According to r²SCAN, Cu2SiTe2Se (space group Cmc21) has a unit cell volume (Z = 4) of 578.9 Å³. According to GGA-PBEsol, Ba2SrTi3O9 (space group P4/mmm) has a unit cell volume (Z = 1) of 184.0 Å³ and a volume per atom of 12.27 Å³.